Computed values

Q: What does r2SCAN+rVV10 give for MgIn₂Te₃ (space group Immm)?
A: The density is 6.16 g/cm³, the energy above competing phases is 62 meV/atom, the cohesive energy is 3.01 eV/atom and the states at Fermi level is 0.29 per eV per atom.

Experimentally, CoI2 (P-3m1) has a cohesive energy of 2.52 eV per atom (heats of formation). Experimentally, CoI2 (α, P-3m1) has a density of 5.68 g/cm³.
Q: What does r2SCAN+rVV10 give for CoI2 (space group I-42d)?
A: The density is 4.94 g/cm³, the energy above competing phases is -99 meV/atom and the cohesive energy is 2.89 eV/atom.

As measured, FeSbO4 (rutile, P42/mnm) has a density of 6 g/cm³ (powder).
Q: What does r2SCAN+U give for FeSbO₄ (space group P2₁/c)?
A: The density is 6.01 g/cm³ and the energy above competing phases is -81 meV/atom.

Task: estimate the r2SCAN+rVV10 result for NaTe (space group P6₃/mmc).
Answer: density 3.95 g/cm³, energy above competing phases 26 meV/atom, cohesive energy 2.64 eV/atom and states at Fermi level 0.43 per eV per atom

Experiment gives TaS2 (P63/mmc) a density of 6.86 g/cm³ (hexagonal).
Q: What does optB86b-vdW give for 2H-TaS2 (space group P63/mmc)?
A: The density is 7.09 g/cm³, the energy above competing phases is -8 meV/atom and the states at Fermi level is 0.79 per eV per atom.

Q: What does DFT (PBE) give for CsCrO₃Cl (space group R3m)?
A: The density is 2.39 g/cm³ and the cohesive energy is 4.38 eV/atom.

Task: estimate the DFT (r2SCAN) result for TmHfNi₄ (space group F4̄3m).
Answer: density 11.58 g/cm³, energy above competing phases 62 meV/atom and states at Fermi level 0.62 per eV per atom

Task: estimate the DFT (r2SCAN) result for ThRe₂SiC (space group Cmcm).
Answer: density 13.21 g/cm³, energy above competing phases -29 meV/atom, cohesive energy 7.12 eV/atom and states at Fermi level 0.51 per eV per atom

Q: What does r2SCAN+rVV10 give for Rb3TaSe5 (space group P63/m)?
A: The density is 5.09 g/cm³, the energy above competing phases is 68 meV/atom, the cohesive energy is 3.84 eV/atom and the states at Fermi level is 0.49 per eV per atom.

Q: What does r2SCAN+rVV10 give for Mn₂NiBe (space group Pmma)?
A: The density is 6.38 g/cm³, the cohesive energy is 4.04 eV/atom and the states at Fermi level is 0.588 per eV per atom.

Q: What does DFT (r2SCAN) give for AlNbO₄ (space group P2/c)?
A: The density is 5.07 g/cm³ and the cohesive energy is 6.64 eV/atom.

Q: What does r2SCAN+U give for Mn₂GeTcO₆ (space group R3)?
A: The density is 5.73 g/cm³ and the energy above competing phases is 1 meV/atom.

Q: What does r2SCAN+U give for LiCo₃O₄ (space group Cmmm)?
A: The density is 5.54 g/cm³.

Task: estimate the DFT (r2SCAN) result for Hf₂Co₁₇ (space group R3̄m).
Answer: density 9.94 g/cm³, cohesive energy 4.97 eV/atom and states at Fermi level 0.70 per eV per atom

Experimentally, RhAsS (pyrite-type derivative) has a density of 7.22 g/cm³ (298 K, X-ray density).
Task: estimate the DFT (r2SCAN) result for RhAsS (space group Pmn2₁).
Answer: density 6.90 g/cm³, energy above competing phases 33 meV/atom and cohesive energy 4.47 eV/atom

Task: estimate the r2SCAN+rVV10 result for La₂MgBe₂O₆ (space group R3̄m).
Answer: density 5.57 g/cm³, energy above competing phases 149 meV/atom and cohesive energy 6.39 eV/atom

Task: estimate the r2SCAN+rVV10 result for Ca₂GaGeN₂ (space group P4mm).
Answer: density 4.43 g/cm³, energy above competing phases 19 meV/atom, cohesive energy 4.41 eV/atom and states at Fermi level 0.14 per eV per atom

Task: estimate the DFT (PBE) result for lacunar spinel GaV₄Se₈ (space group F4̄3m).
Answer: density 5.60 g/cm³, energy above competing phases -32 meV/atom, cohesive energy 4.21 eV/atom and states at Fermi level 0.13 per eV per atom

Q: What does DFT (r2SCAN) give for Co₆RhIr (space group Fm3̄m)?
A: The density is 11.24 g/cm³, the cohesive energy is 5.11 eV/atom and the states at Fermi level is 0.76 per eV per atom.

Q: What does DFT (r2SCAN) give for Na₂IrP (space group P4/nmm)?
A: The density is 4.78 g/cm³, the energy above competing phases is 20 meV/atom, the cohesive energy is 3.60 eV/atom and the states at Fermi level is 0.38 per eV per atom.

Task: estimate the DFT (r2SCAN) result for LaPtAg (space group Pnma).
Answer: density 10.78 g/cm³, energy above competing phases -3 meV/atom, cohesive energy 5.01 eV/atom and states at Fermi level 0.44 per eV per atom

Q: What does r2SCAN+rVV10 give for BiCdO₂I (space group Amm2)?
A: The density is 7.43 g/cm³ and the cohesive energy is 3.39 eV/atom.

Task: estimate the DFT (r2SCAN) result for TlPbSe₂ (space group P4/mmm).
Answer: density 8.29 g/cm³, energy above competing phases 35 meV/atom, cohesive energy 2.98 eV/atom and states at Fermi level 0.42 per eV per atom

Q: What does DFT (r2SCAN) give for ScCrN2 (space group R-3m)?
A: The density is 5.21 g/cm³, the energy above competing phases is -22 meV/atom and the cohesive energy is 5.82 eV/atom.

Q: What does DFT (r2SCAN) give for LaTi₂PtAl₅ (space group I4mm)?
A: The density is 5.67 g/cm³, the energy above competing phases is 38 meV/atom, the cohesive energy is 4.78 eV/atom and the states at Fermi level is 0.49 per eV per atom.

Q: What does DFT (r2SCAN) give for SrNi₁₂B₆ (space group R3̄m)?
A: The density is 7.39 g/cm³, the energy above competing phases is -55 meV/atom, the cohesive energy is 5.34 eV/atom and the states at Fermi level is 0.47 per eV per atom.

Q: What does DFT (r2SCAN) give for KLi₂TaO₄ (space group Ama2)?
A: The density is 4.39 g/cm³, the energy above competing phases is 22 meV/atom and the cohesive energy is 5.51 eV/atom.

Q: What does DFT (r2SCAN) give for Ba₂TiO₃(TeO₃) (space group R3m)?
A: The density is 5.98 g/cm³, the energy above competing phases is 102 meV/atom and the cohesive energy is 5.46 eV/atom.

Task: estimate the DFT (PBEsol) result for B₃P₂Sb (space group I4̄m2).
Answer: density 4.439 g/cm³, mean distance to the nearest neighbour 2.025 Å, lattice constant a 3.354 Å, lattice constant c 14.38 Å and mean distance from the B site to its 4 nearest neighbours 2.065 Å

Task: estimate the DFT (r2SCAN) result for CuNpF₆ (space group I4/m).
Answer: density 4.90 g/cm³ and cohesive energy 4.82 eV/atom

In the lab, CrO(OH) (bracewellite, Pnma) shows a density of 4.47 g/cm³ (single crystal).
Task: estimate the r2SCAN+rVV10 result for beta-CrO(OH) (space group Pmn2₁).
Answer: density 4.57 g/cm³ and cohesive energy 4.93 eV/atom

Task: estimate the DFT (r2SCAN) result for Na₂CoO₃ (space group Ama2).
Answer: density 2.91 g/cm³, energy above competing phases 79 meV/atom and cohesive energy 3.96 eV/atom